Compound & Space group & Functional & Remark & Result \\
\hline
NbTeSe2 & P2/m & r2SCAN+rVV10 & - & width of the hyperbolic frequency range 0.32 eV; average interband dielectric loss factor ε″ over the 800–2500 nm band 24 \\
monoclinic TaP$_{2}$ & C2/m & DFT-LDA & doubtful: it includes the strain energy of another functional's geometry & formation energy from the elements -0.77 eV atom⁻¹ \\